Simulation summary

Formula, Space group, Functional, Result
GeTe2, "P-3m1, #164", r2SCAN+rVV10, conventional cell volume 81.39 Å³; number of formula units Z 1
PbB2TeO6, "R-3, #148", r2SCAN+rVV10, volume of the unit cell (hexagonal axes) 384.3 Å³; number of atoms in the cell 30; volume per atom 12.81 Å³